Calculated properties

Formula  Symmetry  System  Functional  Remark  Result  measured
Sr4N2F5  Immm, orthorhombic  -  DFT-r2SCAN  -  EFG Vzz (N) 4.15 ×10²¹ V/m²; N quadrupolar asymmetry parameter ηQ 0.41; unsigned quadrupole coupling constant (QCC) of N 2.05 MHz; highest N NQR frequency 1.75 MHz  -
Mn2Ni5Al  Fmmm  -  DFT-r2SCAN  -  product of resistivity and electron mean free path along the least favourable axis 21.8 ×10⁻¹⁶ Ω m²  -
Ba2Pd5In4 intermetallic  Fmmm, orthorhombic  -  DFT-r2SCAN  -  unscreened Drude plasma frequency ħω_p 2.83 eV; smallest principal value of unscreened ħω_p 2.50 eV; ħω of the lowest plasmon 9.91 eV; Q_LSP (−ε′/ε″) at 633 nm 0.57; solar absorptance αs (opaque) 40 %; daylight transmission at 10 nm thickness 42 %  -
crystalline CuNi on amorphous HfO2 with 7 O/nm² between them  -  -  DFT-r2SCAN  a learned potential made the glass  vacuum work function of the separated metal slab 6.258 eV; unrelaxed work of separation 2.210 J/m2  -
SrAlSn3 intermetallic  C2/m, monoclinic  -  DFT-r2SCAN  -  λ at the reflectance dip 630 nm; reflectance R(λ_dip) 63 %  -
amorphous La40O60  -  B_{i} center, averaged over sites  DFT-HSE06  this method failed its lab check; a learned potential made the glass; the carrier often lies away from the defect  (3+/2+) charge transition level above the VBM 3.85 eV; (3+/2+) charge transition level below the CBM 0.91 eV; (2+/1+) charge transition level above the VBM 3.95 eV; (2+/1+) charge transition level below the CBM 0.81 eV  -
Ba2CaBi2 intermetallic  Cmc21, orthorhombic  -  r2SCAN+rVV10  -  dNN(Ca–Bi) 3.11 angstrom; dNN(Ba–Bi) 3.51 angstrom  -
cubic strontium fluoride  Fm-3m, cubic  -  DFT-r2SCAN  -  K0 74 GPa  bulk modulus = 74 GPa
AgPS  Pnma, orthorhombic  ε_biax = +1.2% in the (001) plane  PET-OMAD-S (machine-learned potential)  -  average volume per atom 20 Å3/atom  -
C9H7BrO2  P1  -  r2SCAN+rVV10 shifted to the HSE06 gap  -  long-wavelength refractive index 1.81; high-frequency dielectric constant 3.28; refractive index at 589 nm 1.86; static electronic birefringence 0.315; Δn at 589 nm 0.371; Abbe number 21  -
Sr2Cu2ZnO2S2 (001) surface  I4/mmm, tetragonal  outermost layer half a plane of Cu, subsurface S, from the bulk band edges  DFT-HSE06  -  CBM depth below vacuum 2.5 eV  -
YB12  Fm-3m  -  isotropic Eliashberg theory in r2SCAN  -  superconducting Tc within the isotropic approximation to Eliashberg theory 0.0 K  superconducting temperature = 4.7 K